tetragonal RbMn2P2H in I4mm, element: Mn / PBEsol+U+V (U and V by linear response) / PBEsol+U+V max. site moment 4.12 μB